First-principles data

| compound | space group | functional | result |
|---|---|---|---|
| Cu2LiSi | No. 225 | WC | lowest zone-centre optic mode frequency (negative when imaginary) 142.1 cm^-1 |
| Na2CdCl4 | Cmmm | DFT-PBEsol | lowest zone-centre optic mode frequency (negative when imaginary) 63.35 cm^-1; average electronic part of the relative permittivity 2.783; long-wavelength index of refraction (isotropic average) 1.668 |
| AlGa2Cu3 | No. 123 | MACE-MPA-0 (machine-learned potential) | lowest zone-centre optic mode frequency (negative when imaginary) 73.89 cm^-1 |
| HgNaCsSe2 | No. 119 | DFT-PBEsol | lowest zone-centre optic mode frequency (negative when imaginary) 43.00 cm^-1 |